First-principles data

Ni14GaSb (space group P4/mmm) was studied in DFT (r2SCAN), where its energy above hull equals 42 meV/atom, its cohesive energy equals 4.47 eV/atom, its states at Fermi level equals 1.11 per eV per atom, its unenhanced Sommerfeld coefficient equals 41.8 mJ/(mol K²), its density equals 9.38 g/cm³ and its formation energy with spin-orbit coupling equals -0.059 eV/atom.
Within DFT (r2SCAN), Ta3V3Sn2 (space group R32) is found to have an energy above hull of 49 meV/atom, a cohesive energy of 5.64 eV/atom, a states at Fermi level of 0.99 per eV per atom, an unenhanced Sommerfeld coefficient of 18.64 mJ/(mol K²), a density of 11.4 g/cm³ and a formation energy with spin-orbit coupling of -0.088 eV/atom.
Within DFT (r2SCAN), Sc8HfZr2 (space group C2/m) is found to have an energy above hull of 79 meV/atom, a cohesive energy of 4.47 eV/atom, a states at Fermi level of 1.32 per eV per atom, an unenhanced Sommerfeld coefficient of 34.2 mJ/(mol K²), a density of 4.47 g/cm³ and a formation energy with spin-orbit coupling of 0.069 eV/atom.
Within DFT (r2SCAN), Sr2Ag5Zn5 (space group Pmmm) is found to have an energy above hull of 17 meV/atom, a cohesive energy of 2.32 eV/atom, a states at Fermi level of 0.39 per eV per atom, an unenhanced Sommerfeld coefficient of 10.9 mJ/(mol K²) and a density of 7.24 g/cm³.
Within DFT (r2SCAN), CaPdP (space group P-6m2) is found to have an energy above hull of 11 meV/atom, a cohesive energy of 4.31 eV/atom, a states at Fermi level of 0.47 per eV per atom, an unenhanced Sommerfeld coefficient of 3.30 mJ/(mol K²) and a density of 4.95 g/cm³.
Ba2Ni2Ge2N (space group C2/m) was studied in DFT (r2SCAN), where its energy above hull equals 30 meV/atom, its cohesive energy equals 4.27 eV/atom, its states at Fermi level equals 0.40 per eV per atom, its unenhanced Sommerfeld coefficient equals 6.65 mJ/(mol K²) and its density equals 6.06 g/cm³.
Within DFT (r2SCAN), ScNi2Ag (space group P4/mmm) is found to have an energy above hull of 140 meV/atom, a cohesive energy of 4.28 eV/atom, a states at Fermi level of 0.28 per eV per atom, an unenhanced Sommerfeld coefficient of 2.64 mJ/(mol K²) and a density of 7.95 g/cm³.
Within DFT (r2SCAN), Y6P5Te (space group C2/m) is found to have an energy above hull of 14 meV/atom, a cohesive energy of 5.51 eV/atom, a states at Fermi level of 0.17 per eV per atom, an unenhanced Sommerfeld coefficient of 4.7 mJ/(mol K²), a density of 4.72 g/cm³ and a formation energy with spin-orbit coupling of -1.850 eV/atom.
Within DFT (r2SCAN), Ca2Pt (space group Fm-3m) is found to have an energy above hull of 13 meV/atom, a cohesive energy of 4.09 eV/atom, a states at Fermi level of 0.22 per eV per atom, an unenhanced Sommerfeld coefficient of 1.56 mJ/(mol K²), a density of 5.48 g/cm³ and a formation energy with spin-orbit coupling of -0.770 eV/atom.
Within DFT (r2SCAN), Sc6MnCu5 (space group Immm) is found to have an energy above hull of 37 meV/atom, a cohesive energy of 4.11 eV/atom, a states at Fermi level of 0.65 per eV per atom, an unenhanced Sommerfeld coefficient of 18.5 mJ/(mol K²) and a density of 5.11 g/cm³.
Within DFT (r2SCAN), Dy2Mn3Cu9P7 (space group P-6) is found to have an energy above hull of 0.0 meV/atom, a states at Fermi level of 0.06 per eV per atom, an unenhanced Sommerfeld coefficient of 3.1 mJ/(mol K²), a density of 7.17 g/cm³ and a net moment without 4f moments of 0.00 μB per formula unit.
Within DFT (r2SCAN), Sc4GeC2S (space group P-6m2) is found to have an energy above hull of 27 meV/atom, a cohesive energy of 5.91 eV/atom, a states at Fermi level of 0.09 per eV per atom, an unenhanced Sommerfeld coefficient of 1.68 mJ/(mol K²) and a density of 3.98 g/cm³.